a-SnGaInOx (Sn:Ga:In = 37:35:28) by r²SCAN+rVV10 (remark: a learned potential made the glass) -> mass density 6.284 g/cc, tensile modulus 111.552 GPa, average number of nearest neighbors per cation 5.386, bond length (mean) 2.044 Å, ΔEf -1.838 eV/atom
CsRbTl2Te2 in P-3m1 by r²SCAN+rVV10 -> energy offset between the first and second valence bands 0.00 eV
Al3RhNi2 in #123 by DFT-r2SCAN -> avg. Bader charge (Ni) -1.80 e, avg. Bader charge (Rh) -2.19 e, avg. Bader charge (Al) 1.93 e
CdIn2S4 in Fd-3m by DFT-HSE06 -> E_f -0.7 eV/atom
Au3Sm3Sb4 in #220 by r²SCAN and r²SCAN+rVV10 -> ε_inf 22.8, lattice contribution to the static dielectric constant 6.11, optical index n 4.78, birefringence Δn 0.000, electronic zero-frequency reflectivity R(0) 0.428, optical polarizability 51.6 Å³ per formula unit
pyrite-type CdSe2 in #205 by DFT-r2SCAN -> magnetic moment per atom 0.0 μB/atom
CaB2TeO6 in #148 by DFT-r2SCAN -> calculated direct gap Eg,dir with spin-orbit coupling included 3.28 eV
FeZnSi4O10 in #130 by r²SCAN+U -> in-plane (ab) electron effective mass 0.84 m0, electron m* (∥ c) 0.90 m0
(112)-oriented CuIr2Sm2 surface in #71 by DFT-r2SCAN -> surface energy γ 1.3 J m⁻²
BiRh2Mg in #139 by DFT-r2SCAN -> G 57.6 GPa, tensile modulus 152 GPa, Poisson's ratio 0.32, ρ 10.9 g/cc, bulk modulus 139 GPa, Ranganathan–Ostoja-Starzewski anisotropy index 0.48
germanium oxide, O vacancy (V_O) diffusion, rutile, doubly positive by DFT-r2SCAN (remark: not checked against measurements) -> energy barrier of the second-shortest elementary jump (2.68 Å) 1.71 eV
Ir3Cr in #221, [110], [001] shear strain component = +1.5% by DFT-PBEsol -> magnetic moment per atom 0.3 μB/atom
HfTaNbC3 in P3m1, -1.2% biaxial strain in the (11-20) plane by HSEsol+SOC -> calculated bandgap 0.0 eV
Zn2CdBe2Te5 in #119 by HSEsol -> stiffness matrix element C13 42.27 GPa, stiffness matrix element C33 84.22 GPa, stiffness matrix element C44 33.20 GPa, νH 0.286, longitudinal wave speed cL in a polycrystal 4.019 km/s, aggregate shear-wave velocity VS 2.199 km/s
PtPd3Hf2 in #99 by DFT-r2SCAN -> imaginary dielectric function ε2 (interband only) at 0.5 eV 29, imaginary dielectric function ε2 (interband only) at 0.75 eV 29, imaginary dielectric function ε2 (interband only) at 1 eV 24, imaginary dielectric function ε2 (interband only) at 1.25 eV 16, imaginary dielectric function ε2 (interband only) at 1.5 eV 12, imaginary dielectric function ε2 (interband only) at 2 eV 9.9
Ag2Pd4Sr in #139 by DFT-r2SCAN -> imaginary dielectric function ε2 (interband only) at 0.5 eV 51, imaginary dielectric function ε2 (interband only) at 0.75 eV 44, imaginary dielectric function ε2 (interband only) at 1 eV 30, imaginary dielectric function ε2 (interband only) at 1.25 eV 20, imaginary dielectric function ε2 (interband only) at 1.5 eV 15, imaginary dielectric function ε2 (interband only) at 2 eV 13
ScGeTe4 in #36 by DFT-HSE06 -> calculated energy gap including spin-orbit interaction 0.00 eV
Sr2MnAlTe5 in Cmc21 by r²SCAN+rVV10 -> avg. Bader charge (Sr) 1.48 e, avg. Bader charge (Mn) 0.98 e, avg. Bader charge (Al) 2.00 e, avg. Bader charge (Te) -1.19 e
SrBa3Si2 in #26, holes by r²SCAN with spin–orbit coupling (remark: The undoped crystal's own electrons and holes change the coefficient by 10 μV/K or more up to 10¹⁹ per cm³ at 600 K and up to 10²⁰ at 900 K, and the second set's often at heavier doping and lower temperature too. Those values, of which some even have their sign reversed, hang on the gap, and on giving electrons and holes the same relaxation time. r2SCAN usually makes a gap too narrow. HSE06 gives these bands a gap of 0.60 eV) -> thermoelectric power (TEP) at 600 K with doping of 1e+18 per cubic centimetre 107 μV/K, thermoelectric power (TEP) at 600 K with doping of 1e+19 per cubic centimetre 405 μV/K, thermoelectric power (TEP) at 600 K with doping of 1e+20 per cubic centimetre 244 μV/K, thermoelectric power (TEP) at 600 K with doping of 1e+21 per cubic centimetre 112 μV/K
calcium metaniobate in #12 by MGGAC -> effective mass of electrons 1.26 m0
BaVSi2O7 in I4/m by DFT-HSE06 -> max abs(m) in V atomic spheres 0.69 μ_B
a-Si-N-O (40 at.% N and 20 at.% O, balance Si), N vacancy by DFT-HSE06 (remark: this method missed its lab check in oxides; a learned potential made the glass; only 2 of 12 sites gave a value) -> σ of the vertical level E − EV over sites, q = +1 → +2 0.32 eV
Sr3Se2Te in #164 by DFT-r2SCAN -> effective mass of electrons 0.38 m0
Ga4Co5Mo in #123 by DFT-r2SCAN -> ωp 3.72 eV, √⟨v_F²⟩ 4.87 ×10⁵ m/s, resistivity–mean free path product (ρλ) 18.8 ×10⁻¹⁶ Ω m², lowest plasma frequency ωp 2.46 eV, largest principal value of ωp 4.21 eV, product of bulk resistivity and mean free path (ρ0λ) along the optimal axis 14.6 ×10⁻¹⁶ Ω m²
layered lithium niobite, interstitial H by DFT-HSE06 -> E(+/0) - E_VBM 1.72 eV, E_CBM - E(+/0) 0.69 eV, E(0/-) - E_VBM 2.01 eV, E_CBM - E(0/-) 0.40 eV
CuRhMg2Ba4 in #187 by r²SCAN+rVV10 -> E_above_hull 111 meV/atom, cohesive energy Ec 2.87 eV/atom, ρ 3.97 g/cc
Ir3SnBa2O12 in #5 by DFT-r2SCAN -> NN Ir–O separation 1.88 Å, NN Sn–O separation 2.04 Å, NN Ba–O separation 2.69 Å
AuCu5Ge5BO18 in #1 by r²SCAN+U -> G 28 GPa, tensile modulus 74 GPa
Ag5VS4F2 in Amm2, holes by HSE06 with spin–orbit coupling -> maximum power factor per unit relaxation time (PF/τ) at room temperature 19 ×10¹⁰ W/(m K² s), maximum power factor per unit relaxation time (PF/τ) at 600 K 39 ×10¹⁰ W/(m K² s), maximum power factor per unit relaxation time (PF/τ) at 900 K 59 ×10¹⁰ W/(m K² s)
Cr2EuF12 in #2 by DFT-HSE06 -> max abs(m) in Eu atomic spheres 5.90 μ_B, max abs(m) in Cr atomic spheres 1.54 μ_B
SnHgCs2Cl6 in #225 by r²SCAN with spin–orbit coupling -> spin-splitting energy ΔE (VB) 0.00 meV, valence-band spin-splitting coefficient α 0.00 eV Å, CB spin splitting 0.00 meV, coefficient α of the linear-in-k spin splitting in the conduction band 0.00 eV Å
GaInAg2Te4 in #82, CB electrons by r²SCAN with spin–orbit coupling (remark: The undoped crystal's own electrons and holes change the coefficient by 10 μV/K or more up to 10¹⁸ per cm³ at 900 K, and the second set's often at heavier doping and lower temperature too. Those values hang on the gap, and on giving electrons and holes the same relaxation time. r2SCAN usually makes a gap too narrow. HSE06 gives these bands a gap of 0.93 eV) -> thermoelectric power (TEP) at 600 K with doping of 1e+18 per cubic centimetre -259 μV/K, thermoelectric power (TEP) at 600 K with doping of 1e+19 per cubic centimetre -108 μV/K, thermoelectric power (TEP) at 600 K with doping of 1e+20 per cubic centimetre -64 μV/K